Computed values

Within SevenNet-l3i5 (machine-learned potential), indium aluminum antimonide (InAl₂Sb₃) [C2] is found to have an average volume per atom of 32 Å3/atom.

Within r²SCAN+rVV10, cesium lead uranium sulfide (Cs₂PbUS₄) [P2/m] is found to have an average volume per atom of 31 Å3/atom.